First-principles data

Ta4SbAs3 [Pmm2, #25] by DFT-r2SCAN -> cell volume V 146.3 Å³, number of formula units Z 1
Cu2Ga2O5 [R3m] by PBEsol+U -> cell volume V (hexagonal axes) 292.2 Å³, number of formula units Z 3, volume per atom 10.82 Å³
Pd4Ag3Ga [I4/mmm, #139] by MACE-MPA-0 (machine-learned potential) -> cell volume V 259.3 Å³, number of formula units Z 2, volume per atom 16.20 Å³
Mo4AlSnC2 [P-6m2] by PET-OMAD-S (machine-learned potential) -> cell volume V 110.4 Å³, number of atoms in the cell 8, volume per atom 13.80 Å³
Al2AsP [P-4m2] by revPBE+D3(BJ) -> cell volume V 85.16 Å³, number of atoms in the cell 4, volume per atom 21.29 Å³
Ca3B2N4 [Pnnm, #58] by DFT-r2SCAN -> cell volume V (Z = 6) 781.4 Å³, volume per atom 14.47 Å³
PbCd4Te5 [R3m, #160] by DFT-PBEsol -> cell volume V (hexagonal axes) 1090 Å³, number of formula units Z 3
Nb3Fe20B6 [Fm-3m, #225] by DFT-r2SCAN -> cell volume V 1248 Å³, number of atoms in the cell 116
CuPt [P4/mmm] by MEAM (force field) -> cell volume V (2 atoms) 27.01 Å³
Y3Co [Pnma, #62] by MACE-MPA-0 (machine-learned potential) -> cell volume V 415.2 Å³, number of formula units Z 4
SrMgSi4 [P6/mmm, #191] by DFT-r2SCAN -> cell volume V (6 atoms) 117.2 Å³, volume per atom 19.53 Å³
Ac3Pd4Bi [Pmmm, #47] by DFT-r2SCAN -> cell volume V (Z = 1) 214.3 Å³